Simulation summary

We ran r2SCAN on LiLaGe (P-62m) and found that its absolute value of the nuclear quadrupole coupling constant of lanthanum is 64.1 MHz and its highest nuclear quadrupole resonance frequency of lanthanum is 13.7 MHz.
We ran r2SCAN on LaIrInGa4 (P4/mmm) and found that its absolute value of the nuclear quadrupole coupling constant of indium is 111 MHz, its highest nuclear quadrupole resonance frequency of indium is 18.4 MHz, its Ga-site Vzz is 15.5 ×10²¹ V/m², its ηQ(Ga) is 0.31, its absolute value of the nuclear quadrupole coupling constant of gallium is 64.0 MHz and its highest nuclear quadrupole resonance frequency of gallium is 32.5 MHz.
We ran r2SCAN on SrAu2Al2 (I4/mmm) and found that its absolute value of the nuclear quadrupole coupling constant of aluminum is 0.958 MHz and its highest nuclear quadrupole resonance frequency of aluminum is 0.288 MHz.
We ran r2SCAN on ScMgAg (P-62m) and found that its absolute value of the nuclear quadrupole coupling constant of magnesium is 1.76 MHz and its highest nuclear quadrupole resonance frequency of magnesium is 0.524 MHz.
We ran r2SCAN on LaY3Ga4 (P4/mmm) and found that its absolute value of the nuclear quadrupole coupling constant of gallium is 1.78 MHz and its highest nuclear quadrupole resonance frequency of gallium is 0.951 MHz.
When VMo2Si (P42/mmc) is calculated with r2SCAN, the absolute value of the nuclear quadrupole coupling constant of molybdenum is 3.56 MHz, the highest nuclear quadrupole resonance frequency of molybdenum is 1.04 MHz, the Si-site Vzz is -0.82 ×10²¹ V/m² and the ηQ(Si) is 0.39.
When Ti2VO6 (P42/mnm) is calculated with r2SCAN+U, the absolute value of the nuclear quadrupole coupling constant of vanadium is 10.7 MHz and the highest nuclear quadrupole resonance frequency of vanadium is 2.30 MHz.
When ZnInGaO4 (Cmcm) is calculated with r2SCAN, the absolute value of the nuclear quadrupole coupling constant of indium is 133 MHz, the highest nuclear quadrupole resonance frequency of indium is 22.2 MHz, the Ga-site Vzz is 5.69 ×10²¹ V/m², the ηQ(Ga) is 0.68, the absolute value of the nuclear quadrupole coupling constant of gallium is 23.5 MHz and the highest nuclear quadrupole resonance frequency of gallium is 12.6 MHz.